First-principles data

wurtzite AlN (space group P63mc), -1% biaxial strain in the (0001) plane by PBEsol on HSE06 bands+SOC => orientation-averaged electron mobility at 300 K 814.3 cm2/V·s, average in-plane electron mobility at 300 K (strain plane) 914.3 cm2/V·s, out-of-plane electron mobility at 300 K under in-plane strain 614.2 cm2/V·s, μ<sub>p</sub> at 300 K (isotropic average) 48.42 cm2/V·s, average hole mobility in the strained plane at 300 K 19.46 cm2/V·s, mobility of holes along the normal to the strained plane at T = 300 K 106.3 cm2/V·s [measured: unstrained AlN (P63mc): electron mobility 426 cm²/(V s), hole mobility 14 cm²/(V s) (298 K)]